Simulation summary

crystal & symmetry & case & method & result \\
\hline
Zr5Sn3C & P63/mcm & - & r2SCAN meta-GGA & magnetic moment 0.00 μB/atom \\
chalcopyrite MnGeP2 & - & - & r²SCAN+rVV10 & density 3.86 g/cm³; energy above competing phases 91 meV/atom; cohesive energy 3.91 eV/atom \\
In4Te4SeS & P1 & - & HSE06 hybrid DFT & calculated band gap 1.74 eV \\
PbGeO4 & No. 88 & - & r2SCAN meta-GGA & density 8.42 g/cm³; energy above competing phases 79 meV/atom; cohesive energy 4.34 eV/atom \\
tetradymite-type Bi2Se2Te & - & 2D sheet, layer count 1 & PET-OMat-S+D3(BJ) (machine-learned potential) & cleavage energy 0.35 J/m2 \\
Ra2BiPaO6 & No. 148 & - & HSE06 hybrid DFT & calculated band gap 4.09 eV \\
CaLaW4Si4C2 & No. 123 & spin polarisation off & r2SCAN meta-GGA & density 9.01 g/cm³; cohesive energy 6.32 eV/atom; states at Fermi level 0.31 per eV per atom \\
Cs2Y2W3O13 & No. 15 & - & r²SCAN, of the electrons alone, at long wavelengths & refractive index 1.667; birefringence 0.081 \\